According to HSE, Ce5Nb2O12 (space group C2/m) has a calculated E<sub>g</sub> of 0.2 eV.

At the r²SCAN level, IrPdIn2 (space group P4/mmm) shows an imaginary dielectric function ε<sub>2</sub> (interband only) at 0.5 eV of 29, an imaginary dielectric function ε<sub>2</sub> (interband only) at 0.75 eV of 21, an imaginary dielectric function ε<sub>2</sub> (interband only) at 1 eV of 9.9, an imaginary dielectric function ε<sub>2</sub> (interband only) at 1.25 eV of 6.3, an imaginary dielectric function ε<sub>2</sub> (interband only) at 1.5 eV of 6.4 and an imaginary dielectric function ε<sub>2</sub> (interband only) at 2 eV of 8.3.

At the LDA level, Cd2Zn3Te5 (space group R3m) shows a direction-averaged hole mass m<sub>h</sub> (harmonic mean) of 0.175 m_0.

According to r²SCAN, HfZrTiPd<sub>4</sub>P<sub>4</sub> (space group #6) has a hafnium 5d density of states at the Fermi energy per eV per hafnium atom of 0.12, a zirconium 4d density of states at the Fermi energy per eV per zirconium atom of 0.19, a titanium 3d density of states at the Fermi energy per eV per titanium atom of 0.36, a palladium 4d density of states at the Fermi energy per eV per palladium atom of 0.067 and a phosphorus 3p density of states at the Fermi energy per eV per phosphorus atom of 0.066.

At the r2SCAN+rVV10 level, rocksalt NaI shows a cohesive energy per atom of 2.77 eV atom⁻¹. Measurements on it find a cohesive energy of 2.5 eV per atom (NaCl structure).

According to r2SCAN+rVV10, Mg3InBi (space group P-1) has a formation energy from the elements of -0.1 eV atom⁻¹.

At the r2SCAN+U level, manganese iron gallium oxide (MnFeGaO<sub>4</sub>) (space group #74) (at 300 K) shows a third-order force as a percentage of the second-order force for classical thermal displacements of 16, a percent 4-phonon contribution to τ⁻¹ of heat-carrying phonons of 4 and a percentage of lattice thermal conductivity from wave-like tunnelling of 3.

At the vdW-DF-C09 level, Te-site I (I<sub>Te</sub>) in Y<sub>2</sub>Se<sub>2</sub>Te (space group #71) (1 in 7) (remark: doubtful: it includes the strain energy of another functional's geometry) shows an energy of substitution of -0.4 eV.